MnNi5Ag6 [Immm] by GGA-PBEsol (remark: another spin order may be lower) => magnetic moment 5.37 μB per formula unit
AlCrGeSe5 [R3m] by r²SCAN+rVV10 (remark: the magnetic order is undecided) => magnetic moment per formula unit 2.95 μB
NbMn2 [P6_3/mmc] by HSEsol (remark: in its own antiferromagnetic order) => net moment per formula unit 0.00 μB
Li2SrOs2O7 [I4/mmm] by r²SCAN => net magnetic moment per formula unit 0.00 μB
K2Ba(OH)2S·6H2O [P4mm] by r²SCAN+rVV10 => total spin moment 0.00 μB per formula unit
Fe3Al5 [Cmmm] by BEEF-vdW (remark: doubtful; another spin order may be lower) => total magnetic moment 1.10 μB per formula unit
brannerite-type MnV2O6 [C2/m] by r²SCAN+U+rVV10 (remark: the magnetic order is undecided) => total magnetic moment per formula unit 5.00 μB
Co2Ge3S3 [R-3] by r²SCAN => total spin moment 0.00 μB/formula unit